DFT results

Q: What does DFT-r2SCAN give for Li2MgSnS4 in P2/m?
A: The lowest q = 0 optical phonon frequency ν_opt (minus sign if imaginary) is 99.50 cm^-1.

Q: What does DFT-r2SCAN give for La3Au4Si2 in C2/m?
A: The spectral extent of optical hyperbolicity is 0.00 eV and the mean ε2 over 800–2500 nm (interband only, no Drude term) is 32.

Q: What does DFT-r2SCAN give for YZr4N6 in C2/m?
A: The smallest principal plasma frequency ħω_p is 3.12 eV, the ωp,mid/ωp,max (principal values) is 0.88, the flat-surface solar absorptance is 65 %, the luminous transmittance in daylight (10 nm film) is 67 %, the localized surface plasmon resonance quality factor −ε1/ε2 at 633 nm is 0.00 and the power reflection coefficient at 633 nm is 21 %.

Task: estimate the DFT-r2SCAN result for Co₃Y₅ in I4/mcm, no. 140.
Answer: bulk resistivity times mean free path along the axis where the product is largest 35.1 ×10⁻¹⁶ Ω m² and degree of spin polarization of the current -7 %

Q: What does DFT-r2SCAN give for Ge₃O₈Zn₂ in P4₃32, no. 212?
A: The average linear thermal expansion coefficient at 1000 K is 7.4 ppm/°C and the average linear thermal expansion coefficient at 1300 K is 7.6 ppm/°C.

Task: estimate the DFT-r2SCAN result for Zr6MoIr5 in Cmmm.
Answer: real part of the dielectric function at 633 nm 2.2 and imaginary permittivity ε″ at 633 nm 23

Q: What does DFT-HSE06 give for Cu2NiGeO4 in C2/m?
A: The largest site-resolved magnetic moment is 1.69 μ_B, the net magnetization is 0.00 T and the energy of the lowest non-ferromagnetic order relative to the ferromagnetic state is -5 meV per magnetic atom.

Q: What does DFT-r2SCAN give for Ge₃Y₂Zn₆ in P6̄2m, no. 189 (remark: metallic, and in good metals electrons carry most of the heat)?
A: The bulk-to-shear modulus ratio is 1.60, the speed of sound (longitudinal) is 4.94 km s⁻¹, the sound velocity vT (shear mode) is 2.88 km s⁻¹, the average speed of sound is 3.20 km s⁻¹, the TD is 364 K and the lower limit of lattice thermal conductivity is 0.87 W/(m K).

Q: What does r2SCAN+U give for O₆Sr₂TaV in P2₁/c, no. 14?
A: The total magnetic moment per atom is 0.00 Bohr magnetons per atom.

Task: estimate the DFT-PBEsol result for N on the P site (NP) in ordered ScP₀.₅As₀.₅ in R3̄m, no. 166 (1 in every 13 substituted).
Answer: energy of substitution 0.61 eV

Task: estimate the r2SCAN+rVV10 result for Sc4ZrSb5 in Immm.
Answer: unscreened plasma frequency 2.98 eV, Fermi velocity vF (rms) 5.83 ×10⁵ m/s, electrical resistivity times electron MFP 33.3 ×10⁻¹⁶ Ω m², minimum plasma frequency 2.36 eV, largest intraband plasma frequency 3.36 eV and ρλ product along the best axis 26.9 ×10⁻¹⁶ Ω m²

Q: What does DFT-r2SCAN give for GePdSc in P6̄m2, no. 187?
A: The average Bader charge of Sc is 1.61 e, the average Bader charge of Pd is -1.01 e and the average Bader charge of Ge is -0.60 e.